| formula | symmetry | theory | remark | total magnetic moment per formula unit [μB] |
|---|---|---|---|---|
| Fe6Ti4O15 | P-1 | r²SCAN+U | - | 0.00 |
| TaMn2 | P63/mmc | vdW-DF2 | in its own antiferromagnetic order | 0.00 |
| cubic Ba<sub>2</sub>TiMnO<sub>6</sub> | Fm-3m, cubic | PBEsol+U | not the ground state | 3.0 |
| Zn2AlO2N | Pca21 | r²SCAN+rVV10 | - | 0.00 |
| Sr2YRuO6 | P21/c | r²SCAN | - | 0.00 |
| Ti2CrFeO6 | P1 | PBE+U | - | 0.00 |
| tetragonal Fe<sub>2</sub>NiZnP | P4/mmm, tetragonal | PBEsol+SOC | not the ground state | 3.88 |
| orthorhombic Ni<sub>3</sub>MnO<sub>6</sub> | Cmmm, orthorhombic | r²SCAN+U | - | 5.0 |
| Be5Te3Se2 | I-4m2 | r²SCAN+rVV10 | - | 0.00 |
| orthorhombic FeNiTlTeS | C222<sub>1</sub>, orthorhombic | SCAN | not the ground state | 3.34 |
| tetragonal CaSc<sub>16</sub>Al<sub>47</sub> | I4/mmm, tetragonal | r²SCAN | - | 0.00 |
| monoclinic Y<sub>5</sub>Ni<sub>2</sub> | C2/c, monoclinic | r²SCAN | - | 0.00 |